First-principles data

AlKCs<sub>2</sub>Cl<sub>6</sub> [Fm-3m] by PET-OMAD-S (machine-learned potential) → cell volume V (40 atoms) 1174 Å³
Al<sub>2</sub>Sr<sub>2</sub>Ba [Cmc2<sub>1</sub>] by r²SCAN+rVV10 → cell volume V 803.6 Å³, number of atoms in the cell 20, volume per atom 40.18 Å³
WSn3S2Se6 [P3m1] by rev-vdW-DF2 → cell volume V (Z = 1) 288.9 Å³
AgTlK<sub>4</sub>S<sub>4</sub> [I222] by r2SCAN → cell volume V 585.8 Å³, number of atoms in the cell 20
ZrHf<sub>2</sub>Sb [Cmcm] by r2SCAN → cell volume V (16 atoms) 360.5 Å³
fluorite-type platinum dialuminide by PET-OMat-S (machine-learned potential) → cell volume V (12 atoms) 211.5 Å³
Al<sub>5</sub>Co<sub>4</sub>Ru [Cmmm] by PBEsol → cell volume V 233.9 Å³, number of formula units Z 2
Ti<sub>3</sub>Sr<sub>4</sub>GeO<sub>12</sub> [P4/m] by r2SCAN → cell volume V 233.6 Å³, number of formula units Z 1, volume per atom 11.68 Å³